Simulation summary

r²SCAN gives La6Co13Bi (I4/mcm) a mass density of 7.84 g/cm3, an E_compound − E_competing phases of 18 meV per atom, a cohesive energy E_c of 4.52 eV atom⁻¹ and an electronic density of states at the Fermi level N(E_F) of 0.70 per eV per atom.

r2SCAN+U predicts that KAg2FeV2O8 (P-3) has a magnetic moment of 0.00 μ_B/atom.